DFT results

V5Cu in Cmmm was studied in r²SCAN+rVV10, where its D(E) averaged from about 0.2 eV below to about 0.2 eV above E_F equals 1.116 states/eV per atom.

Ta2Cr2C3 in C2/m was studied in MS-PBEl, where its D(E) averaged from about 0.2 eV below to about 0.2 eV above E_F equals 0.469 states/eV per atom.

Within HSE06, ZnNaCs2F6 in Fm-3m (remark: doubtful: the average over energy may be far from the value at the Fermi level itself, and can even change the other way) is found to have a D(E) averaged from about 0.2 eV below to about 0.2 eV above E_F of 0.773 states/eV per atom.

IrLi in P-6m2 was studied in r2SCAN, where its D(E) averaged from about 0.2 eV below to about 0.2 eV above E_F equals 0.617 states/eV per atom, its direction-averaged Drude plasma frequency equals 7.192 eV, its bare in-plane plasma frequency ω_p,ab equals 8.801 eV, its Drude plasma energy ħω_p along the c axis equals 0.506 eV, its (ρλ)_avg over directions equals 7.998 10⁻¹⁶ Ω m² and its ρλ perpendicular to the c-axis equals 5.347 10⁻¹⁶ Ω m².

Within PBEsol, a thin (110)-oriented layer of Co2TiSc (t ≈ 8 Å, outermost Sc atoms replaced with Lu) is found to have a D(E) averaged from about 0.2 eV below to about 0.2 eV above E_F of 0.766 states/eV per atom.

Within HSE06, RhSbTe in Pmn21 is found to have a D(E) averaged from about 0.2 eV below to about 0.2 eV above E_F of 0.066 states/eV per atom.

Sn2Cu2Co in P3m1 (at 16 GPa) was studied in HSE06, where its D(E) averaged from about 0.2 eV below to about 0.2 eV above E_F equals 0.284 states/eV per atom.

Within LDA, A15 trichromium silicide (under biaxial strain of -3% in the (111) plane) is found to have a D(E) averaged from about 0.2 eV below to about 0.2 eV above E_F of 0.644 states/eV per atom.

Within PBEsol+SOC, AlOsMn in P4/nmm is found to have a D(E) averaged from about 0.2 eV below to about 0.2 eV above E_F of 0.884 states/eV per atom.

V3Te2Se4 in Cm (+1% uniaxial strain along [010]) was studied in r²SCAN+D3(BJ), where its D(E) averaged from about 0.2 eV below to about 0.2 eV above E_F equals 0.479 states/eV per atom, its strain-induced change in total energy equals 0.497 meV/atom and its stress along the uniaxial loading direction (positive for tension) equals 1.039 GPa.

IrTi2Si2 in Immm was studied in PBEsol, where its D(E) averaged from about 0.2 eV below to about 0.2 eV above E_F equals 0.790 states/eV per atom, its isotropic shear modulus μ (Hill approximation) equals 98.49 GPa, its modulus of elasticity (Hill average) equals 252.1 GPa, its direction-averaged Drude plasma frequency equals 3.762 eV, its (ρλ)_avg over directions equals 11.06 10⁻¹⁶ Ω m² and its Poisson's ratio from the Hill-averaged bulk and shear moduli equals 0.280.

Ga2Mg5Bi in I4/mmm (+1.6% biaxial strain in the (001) plane) was studied in PBEsol, where its D(E) averaged from about 0.2 eV below to about 0.2 eV above E_F equals 0.416 states/eV per atom, its strain-induced change in total energy equals 2.595 meV/atom and its mean in-plane normal stress in the tension-positive convention equals 1.052 GPa.

Within PBEsol, Zr2Hf2CN3 in Pmm2 (in the Hf2Ti2CN3 lattice) is found to have a D(E) averaged from about 0.2 eV below to about 0.2 eV above E_F of 0.272 states/eV per atom.

NiIrSi4 in R-3m was studied in r2SCAN, where its D(E) averaged from about 0.2 eV below to about 0.2 eV above E_F equals 0.184 states/eV per atom.

Within WC, PuIn2 in Fd-3m (remark: doubtful: the average over energy may be far from the value at the Fermi level itself, and can even change the other way) is found to have a D(E) averaged from about 0.2 eV below to about 0.2 eV above E_F of 2.423 states/eV per atom.

Within r2SCAN, Cu2Mg2Ba in I4/mmm (-1.5% strain applied along the [001] axis) is found to have a D(E) averaged from about 0.2 eV below to about 0.2 eV above E_F of 0.550 states/eV per atom.